With r²SCAN, we obtain for Ag2 K1 P1 S4 (I-42m) (remark: signs depend on the cell's orientation) a r41 (electronic contribution) of 2.29 pm/V and a r63 (electronic contribution) of 2.01 pm/V.
Calculations on Au2 Ge1 S4 Sr1 (I222) with r2SCAN and r2SCAN+rVV10 (remark: signs depend on the cell's orientation) yield a r41 (electronic contribution) of 1.31 pm/V, a r52 (electronic contribution) of 1.03 pm/V and a r63 (electronic contribution) of 1.14 pm/V.
With r²SCAN, we obtain for Ga6 La4 O15 (Ima2) (remark: signs depend on the cell's orientation) a r42 (electronic contribution) of -0.10 pm/V, a r51 (electronic contribution) of -0.04 pm/V, a r13 (electronic contribution) of -0.04 pm/V, a r23 (electronic contribution) of -0.10 pm/V and a r33 (electronic contribution) of 0.16 pm/V.
Calculations on Al2 Se1 Si1 (I-42d) with r²SCAN (remark: signs depend on the cell's orientation) yield a r63 (electronic contribution) of 2.16 pm/V and a r41 (electronic contribution) of 2.08 pm/V.